Calculated properties

[DFT-r2SCAN] (1 0 0) orthorhombic perovskite O3SrZr surface (space group #62), terminated by 2 O, with SrO beneath, from the bulk band edges: E_vac − E_CBM = 2.2 eV
[DFT-HSE06] rock-salt BaTe (space group Fm-3m), (210) surface, ending in half a plane of BaTe over BaTe, from the bulk band edges: E_vac − E_CBM = 2.5 eV [lab value: BaTe (cubic, Fm-3m): surface electron affinity 1.43 eV (298 K)]
[DFT-HSE06] (1 1 2) cristobalite-like BO4P surface, terminated by half a plane of O, with BP beneath, from the bulk band edges: E_vac − E_CBM = 2.8 eV
[DFT-r2SCAN] LaCuMgFeO6 (space group Pc), (010) surface, ending in O over O and La, from the bulk band edges: E_vac − E_CBM = 5.2 eV
[rVV10] (1 1 1) cubic H6RuSr2 surface (space group #225), 13.0 Å slab: E_vac − E_CBM = 1.3 eV
[r2SCAN+rVV10] (0001) trigonal Ca3Cu2Mg2Sb4 surface (space group #164), Mg-terminated, with Sb beneath, from the bulk band edges: E_vac − E_CBM = 2.5 eV
[rVV10] CuAlTe2 (space group Pm), sheet, 1 layer: E_vac − E_CBM = 3.6 eV
[r2SCAN+rVV10] (1 0 0) cubic Au3Bi4Nd3 surface (space group #220), terminated by 2 Bi, with Nd2Au2 beneath, from the bulk band edges (remark: 4f levels left out): E_vac − E_CBM = 3.9 eV
[DFT-r2SCAN] double perovskite Ba2ScNbO6 (space group Fm-3m), (100) surface, ending in Ba2O2 over ScNbO4, from the bulk band edges: E_vac − E_CBM = 0.6 eV
[DFT-HSE06] (10-10) trigonal MgSe2Zn surface (space group #156), MgSe-terminated, with ZnSe beneath, from the bulk band edges: E_vac − E_CBM = 3.5 eV
[DFT-HSE06] (1 1 0) monoclinic MoO6Ta2 surface (space group #12), O-terminated, with O and Ta beneath, from the bulk band edges: E_vac − E_CBM = 3.3 eV
[DFT-HSE06] (0001) hexagonal Mo2SSe3 surface (space group #187), S-terminated, with Mo beneath, from the bulk band edges: E_vac − E_CBM = 4.8 eV
[DFT-r2SCAN] (1 0 2) monoclinic FO3PSr surface (space group #14), terminated by F (out of SrPO2F), with SrPO2 (out of SrPO2F) and O beneath, from the bulk band edges: E_vac − E_CBM = 0.9 eV
[DFT-HSE06] PrPS4 (space group I41/acd), (101) surface, ending in 3 S over 2 S, from the bulk band edges (remark: 4f levels left out): E_vac − E_CBM = 3.2 eV
[DFT-HSE06] (1 0 1) orthorhombic FeSSe surface (space group #31), Se-terminated, with Fe beneath, from the bulk band edges: E_vac − E_CBM = 3.6 eV
[DFT-PBEsol] (11-20) rhombohedral CsLaSTe surface (space group #160), 11.2 Å slab: E_vac − E_CBM = 2.4 eV
[DFT-HSE06] (11-20) rhombohedral Al3InN4 surface (space group #160), 6.4 Å slab: E_vac − E_CBM = 3.5 eV
[DFT-r2SCAN] (1 1 0) triclinic CuO4W surface (space group #2), O-terminated, with WO beneath, from the bulk band edges: E_vac − E_CBM = 6.1 eV
[DFT-r2SCAN] CaSeO4 (space group I41/a), (001) surface, ending in 2 O over CaSe, from the bulk band edges: E_vac − E_CBM = 3.6 eV
[DFT-HSE06] W3TeO12 (space group P1), (100) surface, ending in 2 O over O and 2 W, from the bulk band edges: E_vac − E_CBM = 6.7 eV
[DFT-HSE06] (0 1 1) orthorhombic CrCuS4Zr surface (space group #74), terminated by half a plane of Cr, with Cu beneath, from the bulk band edges: E_vac − E_CBM = 4.3 eV
[DFT-HSE06] SrMoAsO6 (space group P312), (10-10) surface, ending in 2 O over Sr, from the bulk band edges: E_vac − E_CBM = 2.4 eV
[r2SCAN+SOC] (10-11) rhombohedral Li6O6U surface (space group #166), 10.3 Å slab: E_vac − E_CBM = 2.6 eV
[DFT-r2SCAN] (1 0 2) tetragonal Cu2GaInSe4 surface (space group #82), terminated by half a plane of Se, with Se beneath, from the bulk band edges: E_vac − E_CBM = 4.8 eV